crystal & space group & case & method & result \\
\hline
dolomite-type SrMg(CO$_3$)$_2$ & - & - & r²SCAN & electronic dielectric constant 2.61; lattice contribution to the static dielectric constant 6.12; refractive index n 1.62; linear birefringence 0.166; optical reflectivity at photon energies below E$_g$ 0.056; α$_{el}$ 9.57 Å³ per formula unit \\
ZrMo$_2$N$_4$ (010) surface & Cc & - & r²SCAN & E$_{vac}$ − E$_{VBM}$ 4.88 eV \\
Co$_2$OsGe$_4$Te$_2$ & Pbca & - & r²SCAN & net magnetization 0.00 Bohr magnetons per atom \\
FeAl$_4$O$_7$ & Cmcm & - & r²SCAN+U shifted to the HSE06 gap & refractive index along the a axis at 589 nm 1.71; b-axis refractive index at 589 nm 1.69; refractive index at 589 nm for light polarized along c 1.70 \\
BaSr5O6 & C2/m & - & r²SCAN & K/G 1.65; longitudinal sound velocity 5.57 km/s; shear-wave speed c$_s$ 3.23 km/s; Debye sound velocity v$_D$ 3.58 km/s; Debye temperature (Θ$_D$) 408 K; glass limit of κ$_{lat}$ 0.98 W m⁻¹ K⁻¹ \\
RbKRuBr$_6$ & C2 & - & r²SCAN+rVV10 shifted to the HSE06 gap & refractive index in the long-wavelength limit 1.97; electronic dielectric constant 3.87; index of refraction at 589 nm 2.27; optical birefringence (λ → ∞) 0.086; birefringence at 589 nm 0.331; photon energy at which the direct absorption coefficient reaches 1 μm⁻¹ 1.86 eV \\
KGeH$_2$F$_8$ & P$\bar{1}$ & - & r²SCAN & electron effective mass at 8° from the normal to the ac plane 7.5 m_e; electron mass 5° off the a-axis 49 m_e \\
Ba$_3$Sn$_5$ (110) surface & Cmcm & top layer Sn, then Sn and 2 Ba & r²SCAN & surface energy γ 0.48 J/m^2 \\